Within r²SCAN, Sn8Mg8La5 (C2/m) is found to have a C11 of 104 GPa, a C12 of 25.2 GPa, a C13 of 26.6 GPa, a C22 of 103 GPa, a C23 of 36.6 GPa and a C33 of 86.2 GPa.
Within r²SCAN, Rh2TeO6 (P42/mnm) is found to have a formation energy from the elements of -0.99 eV atom⁻¹.
Within r²SCAN, Hf2Ga (I4/mcm) is found to have a B0 of 125 GPa.
BiScCd (P4/nmm) was studied in PBEsol, where its N(E) within ~0.2 eV of EF equals 0.582 states/eV per atom.
NbMn3O8 (Cc) was studied in r2SCAN+U, where its conduction-band density-of-states effective mass equals 9.2 m_e, its effective density of states in the conduction band at 300 K equals 7e+20 per cm³, its gap to the next-higher conduction band in the same spin channel equals 0.01 eV, its effective mass of holes equals 8.3 m_e, its valence-band density-of-states effective mass equals 7.1 m_e and its valence-band effective DOS at 300 K equals 4.7e+20 per cm³.
Mo3LiCsO10 (Pnma) was studied in r²SCAN, where its electron effective mass along the b axis equals 0.82 m_e.
lacunar spinel Mo4AlS8 (F-43m) was studied in r²SCAN, where its B0 equals 98 GPa.
LaYPdGa (Amm2) was studied in r²SCAN (remark: metallic, and in good metals electrons carry most of the heat), where its κel at 300 K from the Wiedemann–Franz relation equals 9.2 W/(m K), its B/G equals 2.79, its speed of sound (longitudinal) equals 3.90 km/s, its shear wave velocity equals 1.92 km/s, its average speed of sound equals 2.16 km/s, its TD equals 219 K and its κ_min equals 0.50 W/(m K).
Au5Ca6As (Immm) was studied in r²SCAN, where its L* equals 78, its a* coordinate in CIELAB color space equals -3, its CIELAB b* equals 9 and its chroma in the CIE L*a*b* colour space equals 10.
cytosine monohydrate (C4H7N3O2) was studied in DD-RSH-CAM, where its calculated band gap equals 7.24 eV.
Within r²SCAN, AlInPd2Mg4 (P-6m2) is found to have an average atomic basin volume of magnesium from Bader analysis of 7.2 Å³, an average atomic basin volume of palladium from Bader analysis of 39.3 Å³, an average atomic basin volume of indium from Bader analysis of 26.5 Å³ and an average atomic basin volume of aluminum from Bader analysis of 17.8 Å³.
Within r²SCAN, antiperovskite SnY3C is found to have an energy below which phonons contribute half of the electrical resistivity at 77 K of 14 meV.
post-perovskite PtCaO3 was studied in LDA, where its elastic tensor component C33 equals 352 GPa, its elastic tensor component C44 equals 73.8 GPa and its elastic tensor component C66 equals 96.8 GPa.
Within r²SCAN, Ca2MgRh2In3 (Cm) is found to have a hyperbolic window width of 0.00 eV and a mean ε2 over 800–2500 nm (interband only, no Drude term) of 36.
Within r²SCAN, Sn2Pd2La (P21/m) is found to have an ε2^inter(0.5 eV) of 68, an ε2^inter(0.75 eV) of 37, an ε2^inter(1 eV) of 24, an ε2^inter(1.25 eV) of 19, an ε2^inter(1.5 eV) of 16 and an ε2^inter(2 eV) of 13.
RuTlNaF6 (F-43m) was studied in SOGGA11, where its degree of spin polarisation around EF equals -100 % and its highest spin moment of any atom equals 1.492 μB.